Computed values

We ran DFT-r2SCAN on Na$_3$Ce$_2$MnS$_6$ [C2/m, monoclinic] and found that its charge-current spin polarization P$_j$ is 100 %.

When Na$_3$Pu$_3$VS$_8$ [R$\bar{3}$m, rhombohedral] is calculated with DFT-r2SCAN, the charge-current spin polarization P$_j$ is 100 %.

We ran r²SCAN+rVV10 on UHfSe$_4$ [C2/m, monoclinic] and found that its charge-current spin polarization P$_j$ is 100 %.